First-principles data

crystal & space group & method & remark & magnetic moment per formula unit [μB] \\
\hline
Lu2IrCo & P4/mmm & LAK & - & 0.50 \\
In4SeS3 & P3m1 & r2SCAN+rVV10 & - & 0.00 \\
NiPd2 & Pnma & r2SCAN meta-GGA & - & 1.63 \\
Gd7Pt2Te2 & Imm2 & r2SCAN meta-GGA & the magnetic order is undecided & 0.00 \\
CrMnBi2 & P-3m1 & DFT (PBE) & another spin order may be lower & 6.95 \\
ErNiAl4 & Cmcm & r2SCAN meta-GGA & 4f moments left out & 0.00 \\
MnCoB2 & Pmc21 & r2SCAN meta-GGA & - & 2.19 \\
delta-Y2Si2O7 & Pnma & r2SCAN meta-GGA & - & 0.00 \\
Mg3Ta2N4 & Pmn21 & r2SCAN meta-GGA & - & 0.00 \\
GaCrTeO6 & P42nm & r2SCAN+U & - & 0.00 \\
LaHf2TaC2N2 & R-3m & r2SCAN meta-GGA & - & 0.00 \\
SnMo2ReS8 & P-6m2 & PBE+D3(BJ) & - & 0.41 \\
PbSe2 & I4/mcm & r2SCAN meta-GGA & - & 0.00 \\
LiVF4 & P21/c & r2SCAN meta-GGA & the magnetic order is undecided & 2.00 \\
AuScO2 & R-3m & HSE06 hybrid DFT & - & 0.00 \\
Rb2MnSe2 & Ibam & DFT (PBEsol) & other calculations of this phase find no net moment & 5.0 \\
Ti4Fe2As3 & Amm2 & DFT (PBEsol) & other calculations of this phase find no net moment & 2.11 \\
PdTiO2 & P21/m & r2SCAN+U & the magnetic order is undecided & 0.23 \\
Ba4O3 & R-3m & r2SCAN+rVV10 & - & 0.00 \\
BeGaSiN3 & Cc & HSE06 hybrid DFT & - & 0.00 \\
CuCd2AuS4 & Cmmm & r2SCAN meta-GGA & - & 0.00 \\
Na2UF8 & I4/mmm & r2SCAN+U & - & 0.00 \\
ZnIn2SnP4 & I-42m & r2SCAN meta-GGA & - & 0.00 \\
MnScZrF9 & P3m1 & r2SCAN meta-GGA & the magnetic order is undecided & 5.00 \\
NH4K6Na4Be6In4AlF30 & R3m & r2SCAN+rVV10 & - & 0.00 \\
NiIn4C2 & P-3 & r2SCAN+rVV10 & - & 0.00 \\
Li8NS & Pm-3m & r2SCAN meta-GGA & the magnetic order is undecided & 1.93 \\
Cs2TiN2 & Ibam & DFT (PBE) & - & 0.00 \\
Na3H(OH)2 & Cccm & DFT (PBE) & - & 0.00 \\
Ti7Ir2C6 & P-3m1 & r2SCAN meta-GGA & - & 0.00 \\
HfZrAu4 & P4/mmm & r2SCAN meta-GGA & the magnetic order is undecided & 0.19 \\
Sr2InSb2F & P42/mcm & r2SCAN+rVV10 & - & 0.00 \\